Computed values

At the DFT-r2SCAN level, Mo1 Si1 (Cmcm, orthorhombic) shows a N_4d(EF) of Mo in states/(eV·Mo atom) of 0.72 and a N_3p(EF) of Si in states/(eV·Si atom) of 0.080.

According to r2SCAN+rVV10, ScSbSe2Te (Cm) has an E_f of -0.99 eV per atom.

At the r2SCAN+U level, Ba1 Ni4 O16 Sr1 V4 (I4̄c2, tetragonal) shows a Sr quadrupolar coupling constant CQ (absolute value) of 13.2 MHz, a highest pure quadrupole resonance frequency of strontium of 2.20 MHz, a principal EFG component Vzz at the V site of 1.08 ×10²¹ V/m², an EFG asymmetry (V) of 0.99, a V quadrupolar coupling constant CQ (absolute value) of 1.36 MHz and a highest pure quadrupole resonance frequency of vanadium of 0.261 MHz.

According to DFT-r2SCAN, the (001) surface of SrCu9Sn4 (I4/mcm) (ending in half a plane of Sr over 2 Cu) has a γ_surf of 0.86 J m⁻².

At the DFT-r2SCAN level, a (210)-oriented surface of Al1 Fe4 Ge1 O8 (P2₁3, cubic) shows a γ_surf of 1.04 J m⁻².

At the r2SCAN shifted to the HSE06 gap level, rhombohedral K₂Sn₂O₃ shows a calculated E_onset − Eg of 0.02 eV, a direct absorption edge (α = 10 μm⁻¹) of 2.87 eV, a direct-transition absorption coefficient α(589 nm) of 4.9 per μm and a η_max of an ideal 0.5 μm thick solar cell (direct transitions only) of 27.4 %.

According to DFT-r2SCAN, In1 Mg2 Sn3 (P4/mmm, tetragonal) has a reflectivity (450 nm) of 82 %, a reflectivity (550 nm) of 85 %, a reflectivity (633 nm) of 84 % and a reflectivity (650 nm) of 83 %.

According to DFT-HSE06, Fe1 Sb2 (I4/mcm, tetragonal) (remark: doubtful) has a softest optical mode frequency at q = 0 (negative if unstable) of 34.51 cm⁻¹.